DFT-r2SCAN gives Fe (Pmmm) a cell volume (23 atoms) of 276.9 Å³ and a volume per atom of 12.04 Å³.
DFT-PBEsol gives SrGeBr6 (Fm-3m) a cell volume of 1304 Å³, a number of atoms in the cell of 32 and a volume per atom of 40.75 Å³.